According to r2SCAN+rVV10, Sr2AgAuBi2 (P-6m2, hexagonal) has a DOS at the Fermi level of 0.037 per eV per atom.